{"formula": "C6H14F4N2O2Zr", "sg": "P-1", "xc": "r2SCAN+rVV10", "energy offset between the first and second valence bands [eV]": 0.00}
{"formula": "Cs3Sb2Br6Cl3", "sg": "P-3m1", "xc": "r2SCAN+rVV10", "energy offset between the first and second valence bands [eV]": 1.33}
{"formula": "Ba3In2Te6", "sg": "C2/c", "xc": "r2SCAN+rVV10", "energy offset between the first and second valence bands [eV]": 0.00}
{"formula": "silver hexafluoroantimonate", "sg": "P-31c", "xc": "DFT (r2SCAN)", "energy offset between the first and second valence bands [eV]": 0.00}
{"formula": "K2TlVSe4", "sg": "I-42m", "xc": "r2SCAN+rVV10", "energy offset between the first and second valence bands [eV]": 0.01}
{"formula": "Ba2AlTaO6", "sg": "Fm-3m", "xc": "DFT (r2SCAN)", "energy offset between the first and second valence bands [eV]": 0.00}
{"formula": "SrAgCuSe2", "sg": "C2/m", "xc": "DFT (r2SCAN)", "energy offset between the first and second valence bands [eV]": 0.02}
{"formula": "C2H3K2O5P", "sg": "P2_1/c", "xc": "r2SCAN+rVV10", "energy offset between the first and second valence bands [eV]": 0.00}
{"formula": "Sr2ScAlSe5", "sg": "Cmc2_1", "xc": "r2SCAN+rVV10", "energy offset between the first and second valence bands [eV]": 0.00}
{"formula": "C15H13FO2", "sg": "P-1", "xc": "r2SCAN+rVV10", "energy offset between the first and second valence bands [eV]": 0.07}
{"formula": "LiScSnF6", "sg": "P312", "xc": "DFT (r2SCAN)", "energy offset between the first and second valence bands [eV]": 2.74}
{"formula": "C19H15NO2", "sg": "P-1", "xc": "r2SCAN+rVV10", "energy offset between the first and second valence bands [eV]": 0.01}
{"formula": "SrCu2O4", "sg": "I4_1/a", "xc": "DFT (r2SCAN)", "energy offset between the first and second valence bands [eV]": 0.00}
{"formula": "CaZnSi3O8", "sg": "P-1", "xc": "DFT (r2SCAN)", "energy offset between the first and second valence bands [eV]": 0.07}
{"formula": "rubidium cadmium fluoride", "sg": "R-3c", "xc": "DFT (r2SCAN)", "energy offset between the first and second valence bands [eV]": 0.00}
{"formula": "Hg3GeTe2F6", "sg": "P-3m1", "xc": "r2SCAN+rVV10", "energy offset between the first and second valence bands [eV]": 0.08}
{"formula": "SrErInCl6", "sg": "P-31c", "xc": "r2SCAN+rVV10", "energy offset between the first and second valence bands [eV]": 0.34}
{"formula": "MgGeSiO5", "sg": "C2/c", "xc": "DFT (r2SCAN)", "energy offset between the first and second valence bands [eV]": 0.38}
{"formula": "paraelectric cesium dihydrogen phosphate", "xc": "DFT (r2SCAN)", "energy offset between the first and second valence bands [eV]": 0.12}
{"formula": "PbGe2I6", "sg": "R-3m", "xc": "r2SCAN+rVV10", "energy offset between the first and second valence bands [eV]": 0.01}
{"formula": "Sr2CeZnS5", "sg": "Cmc21", "xc": "DFT (r2SCAN)", "energy offset between the first and second valence bands [eV]": 0.13}
{"formula": "SmAgS2", "sg": "P4_32_12", "xc": "DFT (r2SCAN)", "energy offset between the first and second valence bands [eV]": 0.00}
{"formula": "Ca2H2(CN2)", "sg": "P-3m1", "xc": "DFT (r2SCAN)", "energy offset between the first and second valence bands [eV]": 0.67}
{"formula": "Fr2OsO2F4", "sg": "C2/m", "xc": "DFT (r2SCAN)", "energy offset between the first and second valence bands [eV]": 2.21}